{"formula": "AmLa4N5", "sg": "I4", "xc": "r2SCAN meta-GGA", "volume [Å³ per atom]": 18.2}
{"formula": "BiGa2S4", "sg": "P4/nnc", "xc": "r2SCAN meta-GGA", "volume [Å³ per atom]": 25.0}
{"formula": "Cu16Mg8MoSn7Te32", "sg": "I-42m", "xc": "HSE06 hybrid DFT", "calculated band gap [eV]": 1.03}
{"formula": "trilithium heptaphosphide", "sg": "P212121", "xc": "r2SCAN meta-GGA", "isochoric specific heat at 298 K [J/(g K)]": 0.886}